Computed values

## a-LaMgSrON (33.9 at.% La, 5.1 at.% Mg, 3.4 at.% Sr, 54.2 at.% O and 3.5 at.% N)
r2SCAN+rVV10 results
remark: a learned potential made the glass; this method failed its lab check; its conductivities tend to be low
κAF at 100 K: 0.427 W m-1 K-1
κAF at 150 K: 0.552 W m-1 K-1
κAF at 200 K: 0.630 W m-1 K-1
κAF at 250 K: 0.679 W m-1 K-1
κAF at 400 K: 0.748 W m-1 K-1
κAF at 500 K: 0.767 W m-1 K-1

## amorphous tantalum titanium zirconium oxide (Ti/(Ta+Ti+Zr) = 0.33, Zr/(Ta+Ti+Zr) = 0.28)
r2SCAN+rVV10 results
remark: a learned potential made the glass; this method failed its lab check; its conductivities tend to be low
κAF at 600 K: 1.05 W m-1 K-1